Calculated properties

Dy3AgGeS7 in #173, Ag-on-Dy antisite; r2SCAN with HSE06 band edges (remark: further charges may be stable); zero phonon line (electron capture at charge -1) 1.95 eV; relaxation energy (electron capture at charge -1) 0.32 eV; mean phonon energy (electron capture at charge -1) 23 meV; classical barrier to nonradiative capture (electron capture at charge -1) 2.03 eV; emission peak if radiative (electron capture at charge -1) 1.62 eV; emission width at 300 K (electron capture at charge -1) 0.31 eV
Sr3Mg4Ga4 in Immm; r2SCAN; permittivity at 633 nm (ε1) 6.5; permittivity at 633 nm (ε2) 27
Mg6Ge2Si in Immm; r2SCAN+rVV10; net moment 0.00 μB per atom
Sr2CaSn5 in Cmcm; r2SCAN; bulk modulus 37 GPa
Na(H3PO4)(HSO4) in P21; r2SCAN+rVV10; highest phonon frequency 3177 cm-1; highest longitudinal phonon frequency at gamma 3177 cm-1; mean phonon frequency 790 cm-1; Debye temperature of the mean phonon frequency 1516 K; widest phonon gap 1435 cm-1; zero point energy 146.9 meV/atom
C15 LaNi2 in Fd-3m; r2SCAN; wavelength (dip in reflectance) 690 nm; reflectance (dip in reflectance) 51 %
C20H8NiS12 in P-1; r2SCAN+rVV10; mean Bader basin volume (Ni) 14.0 Å³; mean Bader basin volume (C) 10.3 Å³; mean Bader basin volume (H) 6.8 Å³; mean Bader basin volume (S) 24.2 Å³
BaMo(BO3)2 in P-1; HSE06; theoretical least direct gap 1.95 eV
CeHSe in P63/mmc; r2SCAN; density 6.40 g/cm³
MgMnF6 in R-3; r2SCAN+U; shear modulus 38.1 GPa; Young's modulus 82.1 GPa; Poisson ratio 0.08; density 3.43 g/cm³; hydrostatic bulk modulus 27.7 GPa; universal anisotropy index 2.7 [measured: density = 3.39 g/cm³ (LiSbF6 type, X-ray density)]
Ba2ZnO3 in C2/c; r2SCAN0; theoretical least direct gap 5.59 eV; density 6.24 g/cm³; energy above competing phases -25 meV/atom
Ca5Sn2 in Ibam; r2SCAN; nearest neighbours (Ca–Sn) 3.23 Å; nearest neighbours (Ca–Ca) 3.47 Å